With DFT (r2SCAN), we obtain for Y3Cu11Si4 (P6_3/mmc, no. 194) a cell volume of 519.8 Å³ and a number of atoms in the cell of 36. Calculations on Bi4Se3STe2 (Pm, no. 6) with r2SCAN+D3(BJ) yield a cell volume of 304.1 Å³ and a number of formula units Z of 1.